{"compound": "Co-Pd-Ni compound Co2Pd2Ni5", "space_group": "C2/m", "method": "r2SCAN meta-GGA", "cell volume V (18 atoms) [Å³]": 210.2}
{"compound": "molybdenum trisulphide", "space_group": "Imma", "method": "HSE06 hybrid DFT", "unit cell volume [Å³]": 303.3, "number of atoms in the cell": 16}
{"compound": "1T-HfS2", "space_group": "P-3m1", "method": "rev-vdW-DF2", "volume of the unit cell [Å³]": 66.30, "number of atoms in the cell": 3}
{"compound": "NaScMgB3", "space_group": "P-3m1", "method": "r²SCAN+rVV10", "cell volume V (Z = 2) [Å³]": 166.9}
{"compound": "zinc-blende AlP", "space_group": "F-43m", "method": "GFN1-xTB (tight binding)", "volume of the conventional unit cell [Å³]": 172.0, "number of atoms in the cell": 8}
{"compound": "Co2FeAl", "space_group": "Fm-3m", "method": "PET-OMat-S (machine-learned potential)", "unit cell volume (Z = 4) [Å³]": 184.4}
{"compound": "yttrium rhenium aluminum antimonide Y2Re2AlSb", "space_group": "Amm2", "method": "SevenNet-l3i5 (machine-learned potential)", "unit cell volume (Z = 2) [Å³]": 255.5}
{"compound": "inverse perovskite La3SnN", "method": "r2SCAN meta-GGA", "volume of the conventional unit cell (5 atoms) [Å³]": 133.5}
{"compound": "yttrium tantalum carbide YTaC2", "space_group": "Pnma", "method": "r2SCAN meta-GGA", "volume of the conventional unit cell (16 atoms) [Å³]": 222.1, "volume per atom [Å³]": 13.88}
{"compound": "Zn4ZrSnSiGeN8", "space_group": "P1", "method": "PET-MAD-S 1.6+D3(BJ) (machine-learned potential)", "volume of the conventional unit cell (Z = 1) [Å³]": 191.7}
{"compound": "beta-brass (CuZn)", "space_group": "Pm-3m", "method": "DFT (PBEsol)", "volume of the conventional unit cell [Å³]": 24.75, "number of formula units Z": 1}
{"compound": "Mg4RhAg3", "space_group": "P4/mmm", "method": "r2SCAN meta-GGA", "cell volume V (Z = 1) [Å³]": 137.0, "volume per atom [Å³]": 17.13}
{"compound": "anhydrous lithium hydroxide", "space_group": "P4/nmm", "method": "revPBE", "remark": "it relaxed far from the starting structure", "unit cell volume (6 atoms) [Å³]": 72.84}
{"compound": "zinc-blende ZnTe", "method": "PET-MAD-S 1.6+D3(BJ) (machine-learned potential)", "unit cell volume [Å³]": 223.7, "number of formula units Z": 4, "volume per atom [Å³]": 27.97}
{"compound": "rutile SnO2", "space_group": "P42/mnm", "method": "PET-MAD-S 1.6 (machine-learned potential)", "volume of the unit cell (Z = 2) [Å³]": 72.52, "volume per atom [Å³]": 12.09}
{"compound": "Na4ZnPCl3", "space_group": "P-3m1", "method": "r²SCAN+rVV10", "cell volume [Å³]": 378.9, "number of atoms in the cell": 18}
{"compound": "α-gallium(III) nitride", "method": "CHGNet 0.3.0+D3(BJ) (machine-learned potential)", "cell volume [Å³]": 45.90, "number of atoms in the cell": 4}
{"compound": "Ca2ZnO2Cl2", "space_group": "I4/mmm", "method": "DFT (PBEsol)", "cell volume V (Z = 2) [Å³]": 224.8}
{"compound": "NiPS4", "space_group": "C2/m", "method": "optB88-vdW", "remark": "doubtful", "unit-cell volume (Z = 4) [Å³]": 465.2}
{"compound": "Ba3As5PN8O6", "space_group": "P1", "method": "r2SCAN meta-GGA", "volume of the unit cell (Z = 1) [Å³]": 335.9, "volume per atom [Å³]": 14.60}
{"compound": "rubidium niobium oxide Rb3NbO4", "space_group": "I-42m", "method": "SevenNet-l3i5+D3(BJ) (machine-learned potential)", "unit cell volume (16 atoms) [Å³]": 388.4, "volume per atom [Å³]": 24.28}
{"compound": "lanthanum lutetium silver oxide LaLuAg2O6", "space_group": "R32", "method": "r2SCAN meta-GGA", "volume of the unit cell (hexagonal axes) [Å³]": 387.6, "number of atoms in the cell": 30}
{"compound": "RbIn4As3Te2", "space_group": "P-4m2", "method": "r2SCAN meta-GGA", "unit-cell volume (10 atoms) [Å³]": 323.1}
{"compound": "calcium pyroselenite", "space_group": "C2/c", "method": "r2SCAN meta-GGA", "conventional cell volume [Å³]": 511.7, "number of atoms in the cell": 32}
{"compound": "Ca2AuCu4As3", "space_group": "P-4m2", "method": "DFT (PBEsol)", "cell volume (10 atoms) [Å³]": 174.4, "volume per atom [Å³]": 17.44}
{"compound": "CdGa2SiAs4", "space_group": "I-42m", "method": "HSE06 hybrid DFT", "volume of the conventional unit cell [Å³]": 375.7, "number of atoms in the cell": 16}
{"compound": "zirconium tungsten oxide ZrWO5", "space_group": "I4mm", "method": "DFT (PBEsol)", "cell volume V [Å³]": 273.5, "number of atoms in the cell": 14}
{"compound": "indium monochloride", "space_group": "Cmcm", "method": "PET-OMAD-S (machine-learned potential)", "unit cell volume (Z = 4) [Å³]": 221.6, "volume per atom [Å³]": 27.70}
{"compound": "Sn2ZrS4Se2", "space_group": "C2/m", "method": "rVV10", "volume of the conventional unit cell [Å³]": 448.5, "number of formula units Z": 2}
{"compound": "barium manganese iridium arsenide BaMnIrAs2", "space_group": "I-4m2", "method": "DFT (PBEsol)", "remark": "not the ground state", "volume of the unit cell (Z = 2) [Å³]": 203.6, "volume per atom [Å³]": 20.36}
{"compound": "MgSiTeO6", "space_group": "P-31c", "method": "r2SCAN meta-GGA", "volume of the unit cell (18 atoms) [Å³]": 184.5, "volume per atom [Å³]": 10.25}
{"compound": "Ir-Au compound Ir3Au", "space_group": "P4/mmm", "method": "DFT (PBEsol)", "volume of the conventional unit cell (Z = 1) [Å³]": 59.15, "volume per atom [Å³]": 14.79}